r2SCAN+U gives Co1 F5 Li2 (C2/c, No. 15) a V/N of 10.2 Å^3/atom.
r2SCAN predicts that Ni14 V1 Zn1 (P4/mmm, No. 123) has a Zn quadrupolar coupling constant C_Q (absolute value) of 0.437 MHz and a highest zero-field quadrupole resonance frequency of the Zn nuclei of 0.131 MHz.
r2SCAN predicts that the (100) surface of CaZn2In (Pmma) (ending in Zn over CaZnIn and, on the other side, ending in CaZnIn over Zn) has an average surface energy of 0.88 J m-2 and an average tensile surface stress (τ_11 + τ_22)/2 of 1.3 N/m.
r2SCAN predicts that Eu1 In7 Pd2 (I4/mmm, No. 139) has a plasma frequency of 4.23 eV, an RMS Fermi velocity of 7.00 ×10⁵ m/s, a ρ_0λ product of 20.4 ×10⁻¹⁶ Ω m², a ħω_p,min of 3.58 eV, a maximum Drude plasma frequency of 4.52 eV and a best-axis ρλ of 18.4 ×10⁻¹⁶ Ω m².